Formula	Symmetry	Case	Functional	Result
GeIBr2	C2/m	at 2 GPa	RS-DDH	calculated band gap 3.7 eV
Cs2NaTbF6 elpasolite	-	-	r2SCAN shifted to the HSE06 gap	onset of direct absorption at 10 per μm 10.13 eV; direct absorption at 589 nm 0.00 per μm; efficiency of an ideal solar cell 0.5 μm thick by direct absorption 0.0 %